Computed values

CsHgIBr2 [P2_1/m] | r2SCAN+rVV10 | energy separation between the two highest valence bands 0.00 eV
KV2IO8 [C2/m] | r2SCAN meta-GGA | energy separation between the two highest valence bands 1.18 eV
C16H16Cl2N2O3 [P-1] | r2SCAN+rVV10 | energy separation between the two highest valence bands 0.03 eV
Ba8P3NBr4 [R-3m] | r2SCAN+rVV10 | energy separation between the two highest valence bands 0.00 eV
Rb3TaH8 [C2/c] | r2SCAN meta-GGA | energy separation between the two highest valence bands 0.00 eV
Mg3P2 [R-3c] | r2SCAN meta-GGA | energy separation between the two highest valence bands 0.42 eV
Rb4MgH6 [P4/mnc] | r2SCAN meta-GGA | energy separation between the two highest valence bands 0.00 eV
LiAgPa2O6 [R3] | r2SCAN meta-GGA | energy separation between the two highest valence bands 0.19 eV
NaLuRuH6 [F-43m] | r2SCAN meta-GGA | energy separation between the two highest valence bands 0.00 eV
double perovskite barium indium tantalate | r2SCAN meta-GGA | energy separation between the two highest valence bands 0.00 eV
RbLiPbCl6 [P312] | r2SCAN+rVV10 | energy separation between the two highest valence bands 0.00 eV
Na2CuAs [Cmcm] | r2SCAN meta-GGA | energy separation between the two highest valence bands 0.11 eV
monoclinic germanium(IV) oxide | r2SCAN meta-GGA | energy separation between the two highest valence bands 0.00 eV
BaSnGe3O9 [P-6c2] | r2SCAN meta-GGA | energy separation between the two highest valence bands 0.02 eV
Ba2LaBiO6 [P21/c] | r2SCAN meta-GGA | energy separation between the two highest valence bands 0.00 eV
TbDyO2Se [P3m1] | r2SCAN meta-GGA | energy separation between the two highest valence bands 0.00 eV
C2H5CdN3O5S [P-1] | r2SCAN+rVV10 | energy separation between the two highest valence bands 0.03 eV
CdGaTaO5 [C2/c] | r2SCAN meta-GGA | energy separation between the two highest valence bands 0.03 eV
Cs8H5F3 [R-3m] | r2SCAN+rVV10 | energy separation between the two highest valence bands 0.58 eV
Al2TeO6 [P321] | r2SCAN meta-GGA | energy separation between the two highest valence bands 0.00 eV
Na3Ag3CdBr8 [R-3m] | r2SCAN+rVV10 | energy separation between the two highest valence bands 0.00 eV
Ca2SnTe3 [P-3m1] | r2SCAN+rVV10 | energy separation between the two highest valence bands 0.85 eV
NASICON-type silver zirconium phosphate | r2SCAN meta-GGA | energy separation between the two highest valence bands 0.00 eV
Na2Ba2BiSb [P-6m2] | r2SCAN+rVV10 | energy separation between the two highest valence bands 0.33 eV
C7H6ClN5Zn [Cc] | r2SCAN+rVV10 | energy separation between the two highest valence bands 0.33 eV
LiAgO [I4/mmm] | r2SCAN meta-GGA | energy separation between the two highest valence bands 0.77 eV
Pb3MgNb2O9 (lead magnoniobate) [Cm] | r2SCAN meta-GGA | energy separation between the two highest valence bands 0.16 eV
C3H7ClN8 [P-1] | r2SCAN+rVV10 | energy separation between the two highest valence bands 0.01 eV
Rb3MgCd2F9 [P-3m1] | r2SCAN meta-GGA | energy separation between the two highest valence bands 0.00 eV
Ag5(AsO4)Se [P4/nmm] | r2SCAN meta-GGA | energy separation between the two highest valence bands 0.00 eV
BaGeO2S [Cmcm] | r2SCAN meta-GGA | energy separation between the two highest valence bands 0.00 eV
BaTaSbS6 [P312] | r2SCAN+rVV10 | energy separation between the two highest valence bands 0.00 eV